{"formula": "MoO3", "sg": "Pmc21", "case": "gap: G0W0", "xc": "the Bethe-Salpeter equation (on r²SCAN's bands)", "binding energy of the lowest singlet exciton by the Bethe-Salpeter equation [eV]": 0.443, "height of the first bright exciton above the lowest singlet [meV]": 0.000, "separation of the lowest singlet from the first that isn't dark [meV]": 0.000, "total oscillator strength of the first bright exciton [per nm³]": 0.11, "best-polarised oscillator strength of the first bright exciton [per nm³]": 0.3}
{"formula": "Ag2HBr4", "sg": "P-1, No. 2", "xc": "HSE06", "theoretical band gap [eV]": 0.0}
{"formula": "KSr7Bi3Te3", "sg": "R3, No. 146", "xc": "r²SCAN+rVV10", "density [g/cm³]": 5.43, "energy above competing phases [meV/atom]": 26, "cohesive energy [eV/atom]": 3.57}
{"formula": "BaLaCuTe3", "sg": "Pnma, No. 62", "xc": "r²SCAN+rVV10", "energy above hull [meV/atom]": 0.0, "cohesive energy [eV/atom]": 4.54, "density [g/cm³]": 6.03, "formation energy with spin-orbit coupling [eV/atom]": -1.521}
{"formula": "NbSnS2Se2", "sg": "C2/m", "case": "sheet, 1 layer", "xc": "r²SCAN+D3(BJ)", "cleavage energy [J/m2]": 0.3}
{"formula": "CuIn2AlO5", "sg": "P-6m2, No. 187", "xc": "r²SCAN", "net moment [μB/atom]": 0.0}
{"formula": "ScBiSbInO6", "sg": "R3", "case": "at 2 GPa", "xc": "r²SCAN", "lowest optical phonon at the zone centre (negative if imaginary) [cm⁻¹]": 77.51, "mean electronic relative permittivity": 4.866, "long-wavelength refractive index (mean over directions)": 2.206, "birefringence (extraordinary less ordinary index)": -0.096}
{"formula": "Mo7Co", "sg": "R-3m, No. 166", "xc": "PBEsol", "remark": "not the ground state", "net moment [μB/atom]": 0.2}